First-principles data

| crystal | space group | case | method | minimum static SCPH frequency in the supercell at 300 K with a machine-learned potential corrected to r2SCAN [cm-1] | SCPH static frequency of the lowest cell-doubling phonon at 300 K with an r2SCAN-corrected MLIP [cm-1] | static frequency of the lowest Γ-point optical phonon at 300 K from SCPH with an r2SCAN-corrected potential [cm-1] | σ^A (300 K, SCPH, r²SCAN-corrected MLIP, incl. zero-point motion) | mean atomic volume at 300 K by SCPH with an r²SCAN-corrected machine-learned force field [Å³/atom] | SCPH lattice vibrational free energy at 300 K (r2SCAN-corrected machine-learned force field) [meV per atom] |
|---|---|---|---|---|---|---|---|---|---|
| Zn4Al | R-3m | temperature: 300 | self-consistent phonons (a learned potential corrected by r2SCAN, on DFT's structure as the potential relaxed it when warm) | 32 | 32 | 58 | 0.34 | 15.06 | -37.4 |